DFT results

At the r2SCAN+rVV10 level, barium silver antimonide (BaAg₂Sb₂) (P4/nmm, no. 129) shows a ratio of absorption cross-section to particle volume for a small sphere suspended in water at wavelengths of 400 to 700 nm of 13 μm²/μm³ and a ratio of absorption cross-section to particle volume for a small sphere suspended in water at wavelengths of 700 to 1350 nm of 11 μm²/μm³. According to DFT (r2SCAN), BeSiAsP (Cc, no. 9) has a ρ_calc of 3.34 g/cm3, an energy above the convex hull of competing phases of 4 meV atom⁻¹ and an atomization energy per atom of 4.05 eV/atom. At the DFT (r2SCAN) level, Pt5Cu2Ga (Pbam) shows an imaginary part of the interband dielectric function at 3 eV of 11 and an imaginary part of the interband dielectric function at 5 eV of 5.9. At the r2SCAN+rVV10 level, BeSiSb₂ (I4̄2d, no. 122) shows a root-mean-square displacement of Be along one axis at 298 K of 0.101 Å, a root-mean-square displacement of Si along one axis at 298 K of 0.089 Å and a root-mean-square displacement of Sb along one axis at 298 K of 0.087 Å. At the hybrid DFT (HSE06) level, a substitutional Y impurity at the Ta site in B-tantalum(V) oxide (C2/c, no. 15) (remark: further charges may be stable) shows a zero-phonon energy for electron capture at a centre of charge -1 of 3.51 eV, a relaxation energy for electron capture in charge state -1 of 1.68 eV, an average phonon energy for electron capture in charge state -1 of 52 meV, a HR factor S, lower limit (e⁻ capture, charge state -1) of 32.4, a classical ΔEb for nonradiative electron capture at charge -1 of 0.50 eV and a free-to-bound emission peak (radiative electron capture, initial q = -1) of 1.83 eV. According to HLE17, rubidium iodate (RbIO₃) (Pmn2₁, no. 31) (constrained to the CsIO₃ lattice) has a strong-absorption onset (α = 10 μm⁻¹) of 3.794 eV, a spectral reflectance at 589 nm of 10.18 %, a 589 nm refractive index of 1.937, an imaginary part of the refractive index at 589 nm of 0.000, a 193 nm refractive index of 1.504 and an imaginary part of the refractive index at 193 nm of 0.636. According to r2SCAN+rVV10, AlBOx glass (Al:B = 80:20) (remark: a learned potential made the glass; this method failed its lab check; its conductivities tend to be low) has an Allen-Feldman thermal conductivity at 300 K of 1.36 W/mK and a thermal diffusivity at 300 K of 0.563 mm²/s. According to r2SCAN+rVV10 shifted to the HSE06 gap, C₁₈H₁₆BNO₄ (Cc, no. 9) has an optical absorption edge at 1 μm⁻¹ (direct transitions only) of 3.16 eV, a calculated offset of the absorption onset above the band gap of 0.01 eV, an optical absorption edge at 10 μm⁻¹ (direct transitions only) of 4.14 eV, a direct absorption coefficient at 589 nm of 0.00 per μm and a theoretical maximum power conversion efficiency of a 0.5 μm thick solar cell from direct absorption of 1.1 %.